According to r²SCAN+rVV10, a-SbSe3 (remark: a learned potential made the glass) has a mean coordination of 2.39 and a formation energy of -0.0689 eV/atom.